Simulation summary

When terbium hafnium sulfide (Tb3HfS6) (#11) is calculated with r2SCAN+rVV10 (remark: 4f moments left out; the magnetic order is undecided), the net moment is 0.44 μB/formula unit.
When intermetallic Nd2InAl (#123) is calculated with DFT (LDA) (remark: another spin order may be lower), the net moment is 7.09 μB/formula unit.
We ran r2SCAN+U+rVV10 on quadruple perovskite MnBi2Cs4Cl12 (remark: the magnetic order is undecided) and found that its net moment is 0.00 μB/formula unit.
We ran DFT (LDA) on intermetallic CoRu2Cu (#123) (remark: doubtful; another spin order may be lower) and found that its net moment is 0.57 μB/formula unit.
We ran DFT (r2SCAN) on palladium dioxide (PdO2) (#136) and found that its net moment is 0.00 μB/formula unit.
When barium strontium carbide (BaSrC3) (#2) is calculated with DFT (r2SCAN), the net moment is 0.00 μB/formula unit.
We ran r2SCAN+rVV10 on CuTeSeBr (P21/c) and found that its net moment is 0.00 μB/formula unit.
When zinc indium tin oxide (ZnIn2SnO6) (#73) is calculated with r2SCANh, the net moment is 0.00 μB/formula unit.